First-principles data

- monoclinic K₂Sc₂SnSe₆ [#12], 119Sn Mössbauer parameters: r2SCAN+rVV10 Sn Mössbauer shift δ (w.r.t. CaSnO₃ or SnO₂) 1.34 mm/s, ΔEQ(Sn) 0.29 mm/s, electric field gradient Vzz at Sn -3.37 ×10²¹ V/m², EFG asymmetry parameter η at the Sn site 0.45
- orthorhombic BaCaSn₂ [#63], 119Sn Mössbauer parameters: r2SCAN meta-GGA Sn Mössbauer shift δ (w.r.t. CaSnO₃ or SnO₂) 2.03 mm/s, ΔEQ(Sn) 1.68 mm/s, electric field gradient Vzz at Sn -19.1 ×10²¹ V/m², EFG asymmetry parameter η at the Sn site 0.64
- trigonal Mg₇In₄Sn [#164], 119Sn Mössbauer parameters: r2SCAN meta-GGA Sn Mössbauer shift δ (w.r.t. CaSnO₃ or SnO₂) 2.46 mm/s, ΔEQ(Sn) 1.66 mm/s, electric field gradient Vzz at Sn -20.0 ×10²¹ V/m², EFG asymmetry parameter η at the Sn site 0.00
- tetragonal C₈H₂₄FeN₂Se₁₀Sn₄ [#82], 119Sn Mössbauer parameters: r2SCAN+rVV10 Sn Mössbauer shift δ (w.r.t. CaSnO₃ or SnO₂) 1.62 mm/s, ΔEQ(Sn) 0.58 mm/s, electric field gradient Vzz at Sn -6.96 ×10²¹ V/m², EFG asymmetry parameter η at the Sn site 0.29
- orthorhombic NaAgSnCl₄ [#74], 119Sn Mössbauer parameters: r2SCAN+rVV10 Sn Mössbauer shift δ (w.r.t. CaSnO₃ or SnO₂) 4.39 mm/s, ΔEQ(Sn) 0.33 mm/s, electric field gradient Vzz at Sn -3.69 ×10²¹ V/m², EFG asymmetry parameter η at the Sn site 0.69
- In4SnS7 [Pc], 119Sn Mössbauer spectrum: r2SCAN+rVV10 Sn Mössbauer shift δ (w.r.t. CaSnO₃ or SnO₂) 3.44 mm/s, ΔEQ(Sn) 1.25 mm/s, electric field gradient Vzz at Sn -14.4 ×10²¹ V/m², EFG asymmetry parameter η at the Sn site 0.52
- BaPdAuGaSn [P4/nmm], 119Sn Mössbauer spectrum: r2SCAN meta-GGA Sn Mössbauer shift δ (w.r.t. CaSnO₃ or SnO₂) 2.26 mm/s, ΔEQ(Sn) 1.18 mm/s, electric field gradient Vzz at Sn -14.2 ×10²¹ V/m², EFG asymmetry parameter η at the Sn site 0.00
- orthorhombic Cs₂SnAs₂ [#72], 119Sn Mössbauer parameters: r2SCAN+rVV10 Sn Mössbauer shift δ (w.r.t. CaSnO₃ or SnO₂) 1.74 mm/s, ΔEQ(Sn) 0.06 mm/s, electric field gradient Vzz at Sn -0.70 ×10²¹ V/m², EFG asymmetry parameter η at the Sn site 0.45
- tetragonal Y₂RhSn [#123], 119Sn Mössbauer parameters: r2SCAN meta-GGA Sn Mössbauer shift δ (w.r.t. CaSnO₃ or SnO₂) 2.06 mm/s, ΔEQ(Sn) 1.40 mm/s, electric field gradient Vzz at Sn -16.9 ×10²¹ V/m², EFG asymmetry parameter η at the Sn site 0.00
- MgFeSnF6 [C2], 119Sn Mössbauer spectrum: r2SCAN meta-GGA Sn Mössbauer shift δ (w.r.t. CaSnO₃ or SnO₂) 4.50 mm/s, ΔEQ(Sn) -0.12 mm/s, electric field gradient Vzz at Sn 1.46 ×10²¹ V/m², EFG asymmetry parameter η at the Sn site 0.38
- Y5Sn2Si2 [Cmce], 119Sn Mössbauer spectrum: r2SCAN meta-GGA Sn Mössbauer shift δ (w.r.t. CaSnO₃ or SnO₂) 1.92 mm/s, ΔEQ(Sn) -1.13 mm/s, electric field gradient Vzz at Sn 13.4 ×10²¹ V/m², EFG asymmetry parameter η at the Sn site 0.30
- In4Ga3Sn2 [C2/c], 119Sn Mössbauer spectrum: r2SCAN meta-GGA Sn Mössbauer shift δ (w.r.t. CaSnO₃ or SnO₂) 2.52 mm/s, ΔEQ(Sn) -0.45 mm/s, electric field gradient Vzz at Sn 4.80 ×10²¹ V/m², EFG asymmetry parameter η at the Sn site 0.94
- rhombohedral MgGa₂SnO₆ [#146], 119Sn Mössbauer parameters: r2SCAN meta-GGA Sn Mössbauer shift δ (w.r.t. CaSnO₃ or SnO₂) 0.19 mm/s, ΔEQ(Sn) -0.31 mm/s, electric field gradient Vzz at Sn 3.76 ×10²¹ V/m², EFG asymmetry parameter η at the Sn site 0.00
- La4SnAs2 [I-42d], 119Sn Mössbauer spectrum: r2SCAN+rVV10 Sn Mössbauer shift δ (w.r.t. CaSnO₃ or SnO₂) 1.90 mm/s, ΔEQ(Sn) -0.05 mm/s, electric field gradient Vzz at Sn 0.55 ×10²¹ V/m², EFG asymmetry parameter η at the Sn site 0.00
- orthorhombic La₅IrSn₂ [#55], 119Sn Mössbauer parameters: r2SCAN meta-GGA Sn Mössbauer shift δ (w.r.t. CaSnO₃ or SnO₂) 1.86 mm/s, ΔEQ(Sn) -0.41 mm/s, electric field gradient Vzz at Sn 4.95 ×10²¹ V/m², EFG asymmetry parameter η at the Sn site 0.15
- cubic Ba₄YSn₃O₁₂ [#229], 119Sn Mössbauer parameters: r2SCAN meta-GGA Sn Mössbauer shift δ (w.r.t. CaSnO₃ or SnO₂) 0.12 mm/s, ΔEQ(Sn) 1.15 mm/s, electric field gradient Vzz at Sn -13.9 ×10²¹ V/m², EFG asymmetry parameter η at the Sn site 0.00
- LaRh4Sn [F-43m], 119Sn Mössbauer spectrum: r2SCAN meta-GGA Sn Mössbauer shift δ (w.r.t. CaSnO₃ or SnO₂) 2.17 mm/s, ΔEQ(Sn) 0.00 mm/s
- SnBr2 [P63/m], 119Sn Mössbauer spectrum: r2SCAN+rVV10 Sn Mössbauer shift δ (w.r.t. CaSnO₃ or SnO₂) 3.99 mm/s, ΔEQ(Sn) 0.52 mm/s, electric field gradient Vzz at Sn -5.59 ×10²¹ V/m², EFG asymmetry parameter η at the Sn site 0.87
- tetragonal BaAu₂SnBi [#119], 119Sn Mössbauer parameters: r2SCAN+rVV10 Sn Mössbauer shift δ (w.r.t. CaSnO₃ or SnO₂) 2.43 mm/s, ΔEQ(Sn) 1.20 mm/s, electric field gradient Vzz at Sn -14.5 ×10²¹ V/m², EFG asymmetry parameter η at the Sn site 0.00
- Ba2MgSnTe5 [Cmc21], 119Sn Mössbauer spectrum: r2SCAN+rVV10 Sn Mössbauer shift δ (w.r.t. CaSnO₃ or SnO₂) 1.97 mm/s, ΔEQ(Sn) -0.37 mm/s, electric field gradient Vzz at Sn 4.15 ×10²¹ V/m², EFG asymmetry parameter η at the Sn site 0.62
- monoclinic La₂AuSn [#11], 119Sn Mössbauer parameters: r2SCAN meta-GGA Sn Mössbauer shift δ (w.r.t. CaSnO₃ or SnO₂) 1.92 mm/s, ΔEQ(Sn) 0.56 mm/s, electric field gradient Vzz at Sn 5.82 ×10²¹ V/m², EFG asymmetry parameter η at the Sn site 0.99
- monoclinic CaSn₂F₆ [#15], 119Sn Mössbauer parameters: r2SCAN meta-GGA Sn Mössbauer shift δ (w.r.t. CaSnO₃ or SnO₂) 3.30 mm/s, ΔEQ(Sn) 1.60 mm/s, electric field gradient Vzz at Sn -19.0 ×10²¹ V/m², EFG asymmetry parameter η at the Sn site 0.27
- orthorhombic Sc₄SnCBi [#63], 119Sn Mössbauer parameters: r2SCAN meta-GGA Sn Mössbauer shift δ (w.r.t. CaSnO₃ or SnO₂) 1.75 mm/s, ΔEQ(Sn) 0.38 mm/s, electric field gradient Vzz at Sn -4.56 ×10²¹ V/m², EFG asymmetry parameter η at the Sn site 0.02
- tetragonal Pt₆SnTe₂ [#107], 119Sn Mössbauer parameters: r2SCAN meta-GGA Sn Mössbauer shift δ (w.r.t. CaSnO₃ or SnO₂) 1.26 mm/s, ΔEQ(Sn) 0.11 mm/s, electric field gradient Vzz at Sn -1.31 ×10²¹ V/m², EFG asymmetry parameter η at the Sn site 0.00
- tetragonal PuSnOSe₂ [#129], 119Sn Mössbauer parameters: r2SCAN+rVV10 Sn Mössbauer shift δ (w.r.t. CaSnO₃ or SnO₂) 2.98 mm/s, ΔEQ(Sn) 0.05 mm/s
- Y4Pd3Sn [Pmm2], 119Sn Mössbauer spectrum: r2SCAN meta-GGA Sn Mössbauer shift δ (w.r.t. CaSnO₃ or SnO₂) 1.83 mm/s, ΔEQ(Sn) -0.23 mm/s, electric field gradient Vzz at Sn 2.67 ×10²¹ V/m², EFG asymmetry parameter η at the Sn site 0.37
- orthorhombic Sr₃In₂Sn₂ [#71], 119Sn Mössbauer parameters: r2SCAN meta-GGA Sn Mössbauer shift δ (w.r.t. CaSnO₃ or SnO₂) 1.93 mm/s, ΔEQ(Sn) 0.76 mm/s, electric field gradient Vzz at Sn -9.08 ×10²¹ V/m², EFG asymmetry parameter η at the Sn site 0.27
- Ag2Au6Sn [C2/m], 119Sn Mössbauer spectrum: r2SCAN meta-GGA Sn Mössbauer shift δ (w.r.t. CaSnO₃ or SnO₂) 2.16 mm/s, ΔEQ(Sn) 0.40 mm/s, electric field gradient Vzz at Sn 4.16 ×10²¹ V/m², EFG asymmetry parameter η at the Sn site 0.99
- rhombohedral Tl₂MnSnF₆ [#148], 119Sn Mössbauer parameters: r2SCAN meta-GGA Sn Mössbauer shift δ (w.r.t. CaSnO₃ or SnO₂) 4.44 mm/s, ΔEQ(Sn) -0.26 mm/s, electric field gradient Vzz at Sn 3.13 ×10²¹ V/m², EFG asymmetry parameter η at the Sn site 0.04
- tetragonal Sc₃Sn₂ [#127], 119Sn Mössbauer parameters: r2SCAN meta-GGA Sn Mössbauer shift δ (w.r.t. CaSnO₃ or SnO₂) 1.82 mm/s, ΔEQ(Sn) -1.11 mm/s, electric field gradient Vzz at Sn 13.3 ×10²¹ V/m², EFG asymmetry parameter η at the Sn site 0.28